Calculated properties

Task: estimate the r2SCAN+rVV10 result for hexagonal SrP in #189.
Answer: rate of change of the band gap with pressure 11.7 meV/GPa, calculated band gap volume deformation potential -0.58 eV and bulk modulus (K) 49.7 GPa

Q: What does r²SCAN give for triclinic AuSc3O6 in #2?
A: The rate of change of the band gap with pressure is 20.7 meV/GPa, the calculated band gap volume deformation potential is -3.61 eV, the calculated V(∂Eg^dir/∂V) is -4.54 eV and the bulk modulus (K) is 174 GPa.